At the r2SCAN level, Ga3Sn4 [C2/m] shows a mean Bader charge (Ga) of -0.08 e and a mean Bader charge (Sn) of 0.06 e.